Computed values

- K2RaU2O7 in #139: r2SCAN+U shifted to the HSE06 gap refractive index in the long-wavelength limit 1.91, high-frequency dielectric constant 3.65, index of refraction at 589 nm 1.95, long-wavelength Δn 0.047, optical birefringence at 589 nm 0.046, Abbe number 33
- CsRbAuF6 in Cm: r2SCAN shifted to the HSE06 gap refractive index in the long-wavelength limit 1.67, high-frequency dielectric constant 2.80, index of refraction at 589 nm 1.72, long-wavelength Δn 0.091, optical birefringence at 589 nm 0.133, direct absorption edge (α = 1 μm⁻¹) 2.67 eV
- FrAuH2 in #166: r2SCAN+rVV10 shifted to the HSE06 gap refractive index in the long-wavelength limit 2.00, high-frequency dielectric constant 4.02, index of refraction at 589 nm 2.08, long-wavelength Δn 0.046, optical birefringence at 589 nm 0.041, Abbe number 19
- RbMgSn in #12: r2SCAN shifted to the HSE06 gap refractive index in the long-wavelength limit 3.77, high-frequency dielectric constant 14.2, index of refraction at 589 nm 4.02, long-wavelength Δn 0.705, optical birefringence at 589 nm 0.534, direct absorption edge (α = 1 μm⁻¹) 0.60 eV
- Cs2KBO3 in #5: r2SCAN shifted to the HSE06 gap refractive index in the long-wavelength limit 1.66, high-frequency dielectric constant 2.76, index of refraction at 589 nm 1.68, long-wavelength Δn 0.019, optical birefringence at 589 nm 0.022, Abbe number 41
- Rb3Au2TlBi2 in #6: r2SCAN shifted to the HSE06 gap + spin-orbit coupling refractive index in the long-wavelength limit 3.72, high-frequency dielectric constant 13.8, index of refraction at 589 nm 3.24, long-wavelength Δn 0.646, optical birefringence at 589 nm 1.010, direct absorption edge (α = 1 μm⁻¹) 0.88 eV
- Ag2CdSiO4 in #82: r2SCAN shifted to the HSE06 gap refractive index in the long-wavelength limit 2.01, high-frequency dielectric constant 4.06, index of refraction at 589 nm 2.10, long-wavelength Δn 0.019, optical birefringence at 589 nm 0.020, direct absorption edge (α = 1 μm⁻¹) 2.84 eV
- Rb3NaCe3Se8 in #166: r2SCAN+rVV10 shifted to the HSE06 gap refractive index in the long-wavelength limit 2.44, high-frequency dielectric constant 5.93, index of refraction at 589 nm 3.07, long-wavelength Δn 0.309, optical birefringence at 589 nm 0.656, direct absorption edge (α = 1 μm⁻¹) 1.69 eV
- KNa(SH)2 in C2/m: r2SCAN+rVV10 shifted to the HSE06 gap refractive index in the long-wavelength limit 1.77, high-frequency dielectric constant 3.14, index of refraction at 589 nm 1.81, long-wavelength Δn 0.055, optical birefringence at 589 nm 0.054, Abbe number 27
- K2TlCdCl5 in Immm: r2SCAN+rVV10 shifted to the HSE06 gap refractive index in the long-wavelength limit 1.73, high-frequency dielectric constant 2.99, index of refraction at 589 nm 1.76, long-wavelength Δn 0.027, optical birefringence at 589 nm 0.031, Abbe number 33
- NaSbI4 in #12: r2SCAN+rVV10 shifted to the HSE06 gap refractive index in the long-wavelength limit 2.53, high-frequency dielectric constant 6.42, index of refraction at 589 nm 2.95, long-wavelength Δn 0.091, optical birefringence at 589 nm 0.161, direct absorption edge (α = 1 μm⁻¹) 2.20 eV
- BeGeN2 in I-42d: r2SCAN shifted to the HSE06 gap refractive index in the long-wavelength limit 2.17, high-frequency dielectric constant 4.72, index of refraction at 589 nm 2.21, long-wavelength Δn 0.012, optical birefringence at 589 nm 0.013, Abbe number 40